First-principles data

compound & symmetry & case & method & remark & result \\
\hline
CaZrV2O8 & I-4m2 & F on O's site, site 8i at 0.32 0 0.06 & r²SCAN with HSE06 band edges & further charges may be stable & donor level (1+/0) above E_v 3.02 eV; donor level (1+/0) below E_c 0.96 eV \\
HfZrGe2Sb2 & No. 74 & - & r²SCAN & - & ρ 8.700 g/cm^3; mean nearest-neighbour (NN) spacing 2.834 Å; cell length a 5.390 Å; unit cell dimension b 5.390 Å; length of lattice vector c 17.30 Å; mean separation ⟨d⟩ between hafnium and its 9 closest neighbors 2.937 Å \\
PdPt4Au2 & No. 65 & - & r²SCAN & - & Im ε_inter at ħω = 0.5 eV 134; Im ε_inter at ħω = 0.75 eV 85; Im ε_inter at ħω = 1 eV 55; Im ε_inter at ħω = 1.25 eV 36; Im ε_inter at ħω = 1.5 eV 29; Im ε_inter at ħω = 2 eV 19 \\
La3Ir3Sb4 & I-43d & - & r²SCAN & - & main component V_zz of the EFG tensor at La 8.99 ×10²¹ V/m²; La quadrupolar asymmetry parameter η_Q 0.00; La NQCC (absolute value) 44.8 MHz; highest La NQR frequency 9.60 MHz; main component V_zz of the EFG tensor at Sb -8.16 ×10²¹ V/m²; Sb quadrupolar asymmetry parameter η_Q 0.00 \\
AgCoCrF6 & No. 163 & - & r²SCAN+U & - & valence-band effective DOS at 300 K 4.5e+20 cm⁻³; energy separation to the next valence band of the same spin 0.00 eV; absolute VBM↑–VBM↓ separation 0.07 eV \\
Sc2SeS2 & No. 71 & - & HSE06 & - & calculated min. direct gap 2.54 eV; calculated E_g^SOC 2.01 eV \\
TlLaMo2O8 & No. 82 & (1 0 1) surface & r²SCAN & - & specific surface energy 0.50 J m-2 \\
As2Te3 & No. 36 & - & r²SCAN+D4 & - & total magnetic moment per atom 0.00 μB per atom \\
Ba6SnNb4O18 & No. 166 & - & r²SCAN & - & bulk modulus (K) 126 GPa \\
Na2In2TeS6 & No. 12 & - & r²SCAN & - & effective mass of electrons 0.67 m_e \\
NbSe2Br2 & No. 12 & free carriers (electrons) & HSE06 + SOC & - & Seebeck coefficient (1e+18 cm⁻³ doping, 300 K) -683 μV/K; Seebeck coefficient (1e+19 cm⁻³ doping, 300 K) -484 μV/K; Seebeck coefficient (1e+20 cm⁻³ doping, 300 K) -287 μV/K; Seebeck coefficient (1e+21 cm⁻³ doping, 300 K) -95 μV/K \\
Ti3Co3NiPtAl2 & Cm & -1.2% uniaxial strain along [010] & r²SCAN & - & total magnetic moment per atom 0.38 μB per atom \\
Cs2Li2PbBr6 & No. 12 & - & HSE06 & - & calculated min. direct gap 4.67 eV; calculated E_g^SOC 3.84 eV; calculated minimum direct band gap with spin-orbit coupling 4.12 eV \\
NbSn3S8 & No. 164 & - & HISS & - & calculated E_gap 0.00 eV \\
V3Mo3Ge2Si & No. 189 & on the lattice of Ti3Mo3Ge2Si & LDA & - & calculated E_gap 0.00 eV \\
BaY2Ge3O10 & P21/m & - & r²SCAN & - & average phonon frequency of the Ba atoms 95 1/cm; average phonon frequency of the Y atoms 191 1/cm; average phonon frequency of the Ge atoms 300 1/cm; average phonon frequency of the O atoms 446 1/cm \\
CsCrP2TeS6 & No. 5 & - & r²SCAN+rVV10 & - & energy separation to the next valence band of the same spin 0.17 eV \\
alpha-Al2O3 & - & Al-site C complexed with O-site Cl & PBE0 & C_Al–Cl_O(-4) can rearrange into a lower defect; C_Al–Cl_O(-4) has rearranged away from the named sites; C_Al–Cl_O(-4) may not be converged; C_Al–Cl_O can rearrange into a lower defect; the host may rearrange around C_Al(-3); the host may rearrange around Cl_O(-1) & association energy (C_Al^3- + Cl_O^1- -> (C_Al–Cl_O)^4-, positive if bound) 5.78 eV \\
Rb2Cu2TiS4 & No. 132 & at 600 K & r²SCAN & - & lattice thermal conductivity along the a axis 1.1 W/m·K; κ_ph ∥ b 1.1 W/m·K; κ_lat (c axis) 0.67 W/m·K \\
Ac2MnScO6 & No. 123 & - & r²SCAN+U & - & mean atoms-in-molecules (AIM) charge on Mn 1.79 e; mean atoms-in-molecules (AIM) charge on Sc 2.05 e; mean atoms-in-molecules (AIM) charge on Ac 2.28 e; mean atoms-in-molecules (AIM) charge on O -1.40 e \\
Ca2Al2Sn2O9 & No. 60 & missing O atom, site 8d at 0.01 0.23 0.93 & HSE06 & further charges may be stable & transition level (2+/0) above E_v 3.22 eV; transition level (2+/0) below E_c 1.62 eV \\
spinel Y2MgS4 & No. 227 & - & r²SCAN & - & static dielectric constant ε_0 11.8 \\
Ba2ScTaO6 & No. 123 & -0.5% uniaxial strain along [001] & GGA-PBEsol & - & cell length a 4.089 Å; length of lattice vector c 8.237 Å; ρ 7.194 g/cm^3; mean nearest-neighbour (NN) spacing 2.161 Å; smallest first-neighbour distance of oxygen 1.944 Å; longest O–X distance (X = first-shell neighbor) 2.174 Å \\
Cs4La3PuS8 & No. 166 & - & r²SCAN+rVV10 & - & m_e* (DOS) 8.4 m_e; effective density of states in the conduction band at 300 K 6.1e+20 cm⁻³; energy separation to the next conduction band of the same spin 0.00 eV; ΔE from CBM to opposite-spin CBM 0.34 eV; valence band DOS mass 11 m_e; valence-band effective DOS at 300 K 9.5e+20 cm⁻³ \\
KCoO2 & P4/nmm & -2% biaxial strain in the (001) plane & r²SCAN & not the ground state; without LO-TO splitting & ω_max(Γ) 778 1/cm \\
Mn3Sn2 & No. 62 & at 600 K & r²SCAN & - & phonon frequency below which 50% of the heat is carried 41 1/cm; phonon frequency below which 90% of the heat is carried 116 1/cm \\
Y3Ag4Al4 & No. 71 & - & r²SCAN & - & worst-axis resistivity scaling figure of merit ρ_0 × λ 42.5 ×10⁻¹⁶ Ω m² \\
Sr2NiCuGe4 & No. 38 & - & r²SCAN & - & average Bader volume of Sr 18.3 Å^3; average Bader volume of Ni 15.7 Å^3; average Bader volume of Cu 16.2 Å^3; average Bader volume of Ge 23.3 Å^3 \\
P & R-3m & at 2 GPa & r²SCAN+D3(BJ) & - & lowest ω_opt(Γ) (< 0 if imaginary) 43.34 1/cm \\
MgSnTeO6 & No. 163 & at 600 K & r²SCAN & - & a-axis lattice thermal conductivity of a single 100 nm grain 6.0 W/m·K; lattice thermal conductivity along the b axis within a single 100 nm grain 6.0 W/m·K; intragrain lattice thermal conductivity along c for a grain size of 100 nm 7.7 W/m·K \\
Bi3Sb2 & No. 8 & - & r²SCAN+rVV10 & - & Bi 6s electron count per atom (filled states) 1.9; occupied Bi 6s band center relative to the Fermi level -11.04 eV; Bi 6p electron count per atom (filled states) 3.0; occupied Bi 6p band center relative to the Fermi level -3.01 eV; Sb 5s electron count per atom (filled states) 1.8; occupied Sb 5s band center relative to the Fermi level -9.14 eV \\
Ti3Zn4Ga2 & No. 12 & - & r²SCAN & - & real part of the dielectric constant at a wavelength of 633 nm 1.9; imaginary part of the relative permittivity at 633 nm 16 \\